First-principles data

Crystal, Space group, Functional, Result
NbN, I41md, DFT-r2SCAN, cell volume 86.93 Å³; number of formula units Z 4
antiperovskite SnY3C, -, MACE-MPA-0 (machine-learned potential), cell volume (Z = 1) 117.3 Å³; volume per atom 23.46 Å³
tetragonal MgTiNb2 intermetallic, "P4/nmm, tetragonal", DFT-r2SCAN, cell volume (Z = 2) 151.0 Å³; volume per atom 18.87 Å³
hexagonal magnesium gallium phosphide MgGa2P2, "P6_3/mmc, hexagonal", DFT-PBE, cell volume 196.9 Å³; number of atoms in the cell 10; volume per atom 19.69 Å³
tetragonal ZrCuAl5 intermetallic, "P4/mmm, tetragonal", DFT-r2SCAN, cell volume (Z = 1) 116.1 Å³
orthorhombic As2 Mo2 P1, "Imm2, orthorhombic", DFT-r2SCAN, cell volume (Z = 4) 341.3 Å³
tetragonal Sr5La intermetallic, "P4/mmm, tetragonal", WC, cell volume (6 atoms) 273.0 Å³
monoclinic CrNi5Ir6 intermetallic, "C2/m, monoclinic", DFT-r2SCAN, cell volume 302.2 Å³; number of atoms in the cell 24
SnPt2S2Se4, C2/m, HSE06+D3(BJ), cell volume (18 atoms) 365.5 Å³
trigonal Zr2Mn intermetallic, "P-3m1, trigonal", DFT-r2SCAN, cell volume (Z = 1) 60.93 Å³
monoclinic aluminum tin oxide Al4SnO8, "C2/m, monoclinic", DFT-r2SCAN, cell volume 274.3 Å³; number of atoms in the cell 26; volume per atom 10.55 Å³
PbGeF6, R-3m, DFT-PBE, cell volume (hexagonal axes) 326.6 Å³; number of atoms in the cell 24; volume per atom 13.61 Å³
V2FeB7, R-3m, DFT-PBE, cell volume (hexagonal axes) 459.6 Å³; number of atoms in the cell 60; volume per atom 7.660 Å³
tetragonal DyCoGa5 intermetallic, "P4/mmm, tetragonal", PET-OMat-S (machine-learned potential), cell volume 121.8 Å³; number of formula units Z 1
tetragonal B1 Fe2 Si1 Y1, "I4mm, tetragonal", DFT-r2SCAN, cell volume 133.7 Å³; number of formula units Z 2
monoclinic cesium silver sulfide Cs5AgS2, "P2_1/c, monoclinic", DFT-r2SCAN, cell volume (32 atoms) 1441 Å³
cubic Ag3 Ge3 P6 Sn2, "I-43m, cubic", r2SCAN+rVV10, cell volume 1155 Å³; number of formula units Z 4
orthorhombic francium rubidium hydride FrRb4H5, "Immm, orthorhombic", DFT-PBEsol, cell volume 547.7 Å³; number of atoms in the cell 20
tetragonal Y2Ag3AuIn2 intermetallic, "P-4m2, tetragonal", DFT-HSE06, cell volume (8 atoms) 169.3 Å³; volume per atom 21.16 Å³
orthorhombic magnesium zinc sulfide MgZn2S3, "Imm2, orthorhombic", DFT (LDA), cell volume (Z = 2) 236.7 Å³
hexagonal As1 Sb1, "P6_3/mmc, hexagonal", r2SCAN+rVV10, cell volume 98.49 Å³; number of atoms in the cell 4
tetragonal Pd12In3Sn intermetallic, "P4/mmm, tetragonal", DFT-HSE06, cell volume 256.5 Å³; number of atoms in the cell 16; volume per atom 16.03 Å³
tetragonal barium copper oxide BaCu2O3, "P4_12_12, tetragonal", r2SCAN+U, cell volume 332.2 Å³; number of atoms in the cell 24; volume per atom 13.84 Å³
orthorhombic scandium ruthenium carbide Sc3RuC4, "Immm, orthorhombic", PET-OMat-S (machine-learned potential), cell volume (16 atoms) 186.3 Å³